First-principles data

cubic Br6Cs2MnSr (No. 225) by GGA-PBEsol (remark: doubtful) => electron band mass 1.85 mₑ
MgY2GeO6 (R-3) by GGA-PBEsol => lowest optical phonon frequency at Γ (imaginary shown as negative) 82.77 cm^-1
orthorhombic Fe2Si3Y3 (No. 63) by r²SCAN => electronic DOS at the Fermi energy 0.38 per eV per atom
monoclinic AlCaCl5 (No. 15) by r2SCAN+rVV10 => ΔE_hull 55 meV per atom, cohesive energy per atom 4.00 eV/atom, D_calc 2.00 g/cm³
monoclinic Co2Sc2Ti (No. 15) by r²SCAN => largest sphere-integrated spin magnetisation 0.17 μ_B, mean spin-splitting energy over the uppermost 1 eV of the occupied bands 0.029 eV, mean spin splitting ⟨ΔE_s⟩ of the empty bands (lowest 1 eV) 0.021 eV, E(best non-AM order) − E(best AM order) -1.8 meV per magnetic atom
hexagonal Br3La by r2SCAN+rVV10 shifted to the HSE06 gap => ordinary index n_o at 589 nm (E ⊥ c) 2.06, c-axis refractive index at 589 nm 2.11; vs expt.: Br3La (P63/m): refractive index = 2.05 (Ce-doped)
rhombohedral Mn6O12W (No. 148) by HSE06 => calculated band gap 2.27 eV
Lu2(CN2)3 (R-3c) by r²SCAN => vibrational free energy at 50 K 108 meV per atom, vibrational free energy at 100 K 106 meV per atom, vibrational free energy at 200 K 96 meV per atom, vibrational free energy at 298 K 80 meV per atom, vibrational free energy at 600 K -1 meV per atom, vibrational free energy at 1000 K -158 meV per atom
KPb2NpBr8 (P2/m) by r2SCAN+rVV10 => electron effective mass m_e* along the b direction 26 mₑ, m_e* at 10° from [101] 41 mₑ
rhombohedral BaO8P2Sr2 (No. 166) by r²SCAN => single-axis rms displacement u_rms (Ba, 298 K) 0.086 Å, single-axis rms displacement u_rms (Sr, 298 K) 0.090 Å, single-axis rms displacement u_rms (P, 298 K) 0.072 Å, single-axis rms displacement u_rms (O, 298 K) 0.099 Å
orthorhombic EuIn4Pd (No. 63) by r²SCAN => electronic DOS at the Fermi energy 0.40 per eV per atom
cubic Cu6MnSe8Ta (No. 216) by r²SCAN => ΔE_hull 18 meV per atom, cohesive energy per atom 3.90 eV/atom, D_calc 5.78 g/cm³, E_form (SOC) -0.478 eV/atom
monoclinic Be2Cl6CsK (No. 15) by r2SCAN+rVV10 => ΔH_f -1.96 eV/atom
triclinic Ge4S3Se (No. 1) by rev-vdW-DF2 => relative energy vs. Cm ordering -0.540 meV per atom
tetragonal CaGe2Ir4 (No. 136) by r²SCAN => V_zz at the Ca nucleus -1.48 ×10²¹ V/m², Ca quadrupolar asymmetry parameter η_Q 0.81, absolute value of the nuclear quadrupole coupling constant of calcium 1.46 MHz, highest Ca NQR frequency 0.292 MHz, V_zz at the Ge nucleus 6.98 ×10²¹ V/m², Ge quadrupolar asymmetry parameter η_Q 0.15
trigonal Cr2MnO8 (No. 147) by HSE06 => max abs(m) in Mn atomic spheres 2.55 μ_B
orthorhombic O15Pb5Ti3Zr2 (No. 25) by r²SCAN => D_calc 7.76 g/cm³
triclinic C18H36I20N4 (No. 2) by HSE06 => calculated minimum vertical gap between the valence and conduction bands 1.68 eV, calculated SOC-corrected band gap 1.53 eV, calculated E_g^dir (with SOC) 1.53 eV
MgPd4Ag (C2/m) by r²SCAN => absorptive part ε_2 of the interband dielectric function averaged from 800 to 2500 nm 32
orthorhombic LaMg4Zn2 (No. 65) by r²SCAN => wavelength of the reflectance dip 420 nm, reflectance at the dip 63 %
triclinic C7H13EuN2O12 (No. 2) by r2SCAN+rVV10 => rigidity modulus 11.0 GPa, modulus of elasticity in tension 29.7 GPa, Poisson's ratio 0.35, D_calc 2.47 g/cm³, bulk modulus (K) 28.1 GPa, universal anisotropy factor A_U 9.0
Tl2SeCl4Br2 (I4/mmm), +3% biaxial strain in the (001) plane, other dimensions held by GGA-PBEsol => strain energy 5.316 meV per atom, ⟨σ_∥⟩ (tension positive) 1.054 GPa
Fm-3m Au(111) on P21 Te2O5(001) by r2SCAN+rVV10 with HSE06 band edges (remark: this method failed a lab check: a barrier's change between two metals on one substrate) => electron Schottky barrier 0.258 eV, hole Schottky barrier 3.08 eV
tetragonal PRhY (No. 109) by r²SCAN => shortest Rh–P distance 2.32 Å, shortest Y–P distance 3.00 Å
orthorhombic Ir4Mn3V (No. 47) by r²SCAN => V_zz at the V nucleus -1.26 ×10²¹ V/m², V quadrupolar asymmetry parameter η_Q 0.88, absolute value of the nuclear quadrupole coupling constant of vanadium 1.59 MHz, highest V NQR frequency 0.312 MHz
tetragonal Mo3V5 (No. 123), on the lattice of Ta5Mo3 by optB86b-vdW => electronic DOS in a window of about ±0.2 eV centered on the Fermi energy 1.436 states/eV per atom
FePdTe4 (P2/m) by GGA-PBEsol => atomic volume 22.9 A^3/atom
GaAl2Te3 (C2/m), at 300 K by r2SCAN+rVV10 => ω at 50% κ_ph accumulation (100 nm grains) 47 cm^-1, ω at 90% κ_ph accumulation (100 nm grains) 90 cm^-1
trigonal AuCo2Sn2 (No. 156), at 3 GPa by LDA => electronic DOS in a window of about ±0.2 eV centered on the Fermi energy 0.934 states/eV per atom, spin polarization near the Fermi level -8.45 %, maximum local spin moment 0.150 μ_B
triclinic AuBaS6 (No. 2) by r2SCAN+rVV10 shifted to the HSE06 gap => calculated excess of the optical onset over the energy gap 0.27 eV, absorption threshold for vertical transitions at α = 10 μm⁻¹ 0.86 eV, theoretical maximum power conversion efficiency of a 0.5 μm thick solar cell from direct absorption 14.7 %
tetragonal CoCu2NPd (No. 123), -1.5% biaxial strain in the (001) plane by AM05 => calculated band gap 0.00 eV
tetragonal CeO10Pu4 (No. 139) by r2SCAN+U => n(Pu 5f) per atom summed over filled states 4.7, DOS-weighted average of E − E_VBM over occupied Pu 5f states -1.26 eV, n(O 2p) per atom summed over filled states 4.7, DOS-weighted average of E − E_VBM over occupied O 2p states -2.55 eV